Simulation summary

VPdAu [C2/c] / r2SCAN / conventional cell volume (12 atoms): 185.2 Å³ / volume per atom: 15.43 Å³
Ga [Cmce] / PBE+D3 / conventional cell volume: 159.6 Å³ / number of atoms in the cell: 8
CuOsO4 [P2/c] / r2SCAN / volume of the unit cell (12 atoms): 125.6 Å³ / volume per atom: 10.47 Å³
Hf2ZrNbO8 [P-42m] / PBEsol / unit cell volume (Z = 1): 129.2 Å³
ZrOS [P213] / CHGNet 0.3.0 (machine-learned potential) / conventional cell volume (Z = 4): 192.6 Å³ / volume per atom: 16.05 Å³
BaAl2S2Se2 [Cccm] / LDA / unit cell volume: 720.3 Å³ / number of atoms in the cell: 28
IrPtGe [P-62m] / r²SCAN+SOC / unit-cell volume: 136.2 Å³ / number of atoms in the cell: 9
monoclinic dilithium carbonate / PET-OMat (a learned potential that was trained on PBE), at its own relaxed structure and not DFT's / unit cell volume (24 atoms): 242.9 Å³ / volume per atom: 10.12 Å³
Ta3NbCo4Si4 [P-43m] / SevenNet-0 (machine-learned potential) / unit cell volume: 178.8 Å³ / number of formula units Z: 1 / volume per atom: 14.90 Å³
zinc-blende SiGe / SCAN / unit-cell volume (8 atoms): 170.6 Å³ / volume per atom: 21.33 Å³
C15H13N3O5SZn [P-1] / r²SCAN+rVV10 / cell volume (76 atoms): 714.4 Å³
Mg2Si [Pnma] / PBEsol / unit cell volume (12 atoms): 232.9 Å³
ZnAl2O4 spinel [Fd-3m] / PET-OMat-S (machine-learned potential) / cell volume (56 atoms): 547.0 Å³
Au2SiTe3 [Cmc21] / HSE06+D3 / unit cell volume (24 atoms): 754.2 Å³
TiZrIn [I4mm] / N12 / cell volume (6 atoms): 121.5 Å³
Co5Ni [P2/m] / CHGNet 0.3.0 (machine-learned potential) / unit cell volume: 64.86 Å³ / number of atoms in the cell: 6
SnGeO4 [I41/a] / r²SCAN+rVV10 / unit cell volume: 506.9 Å³ / number of formula units Z: 8
Li4V5O10 [P1] / r²SCAN+U / volume of the unit cell: 178.8 Å³ / number of atoms in the cell: 19
VWN2 [Imm2] / RPBE / cell volume (8 atoms): 77.59 Å³ / volume per atom: 9.699 Å³
La2Si2N4S [P21] / PBEsol / unit cell volume (18 atoms): 271.4 Å³ / volume per atom: 15.08 Å³
Gd3AgO6 [P-1] / r2SCAN / unit cell volume (Z = 1): 140.4 Å³
Sr2Bi2O5 [Pnma] / r2SCAN / unit-cell volume: 682.9 Å³ / number of formula units Z: 4 / volume per atom: 18.97 Å³
InAl3N4 [Cm] / PET-MAD-S 1.6 (machine-learned potential) / volume of the unit cell: 186.0 Å³ / number of formula units Z: 2
TaTi5 [P6/mmm] / EAM (force field) / conventional cell volume (6 atoms): 108.5 Å³
KLiTa2O6 [Cmmm] / PBE / unit cell volume (20 atoms): 254.2 Å³
V2Mn2O3F9 [P1] / PBE+U / cell volume V: 218.1 Å³ / number of atoms in the cell: 16
FeAs (iron monoarsenide) [Fm-3m] / PET-OMat-S (machine-learned potential) (remark: not the ground state) / unit cell volume (Z = 4): 121.0 Å³ / volume per atom: 15.12 Å³
Ti3NbCo8Al4 [Pm-3m] / PBEsol / cell volume: 194.6 Å³ / number of atoms in the cell: 16 / volume per atom: 12.16 Å³
D022 TaPd3 [I4/mmm] / MACE-MPA-0 (a learned potential that was trained on PBE), at its own relaxed structure and not DFT's / cell volume V: 124.3 Å³ / number of formula units Z: 2 / volume per atom: 15.54 Å³
In2AlGaP3As [Cm] / r2SCAN / volume of the conventional unit cell: 375.9 Å³ / number of formula units Z: 2
Mg2Al2SbSe5 [P-3m1] / r²SCAN+rVV10 / unit cell volume: 490.6 Å³ / number of formula units Z: 2
TaMo [Pmmm] / EAM (force field) / cell volume V (8 atoms): 133.7 Å³ / volume per atom: 16.71 Å³